Computed values

CuMgO2 (C2/m)
functional: r2SCAN+U
total spin moment per formula unit: 0.00 μB

LiAlVN3 (Cc)
functional: DFT-r2SCAN
total spin moment per formula unit: 0.00 μB

Cr2Fe3Ni4 (C2/m)
functional: DFT-r2SCAN
remark: doubtful; another spin order may be lower
total spin moment per formula unit: 5.00 μB

ilmenite-type CaSnO3
functional: r2SCAN+rVV10
total spin moment per formula unit: 0.00 μB